| compound | symmetry | case | method | undoped Seebeck coefficient at 600 K [μV K⁻¹] |
|---|---|---|---|---|
| NaInBiSb3 | Pnma, #62 | temperature: 600, bands: hse06 | Boltzmann transport at a constant relaxation time (r²SCAN's bands fitted to HSE06's, with spin-orbit coupling) | -162 |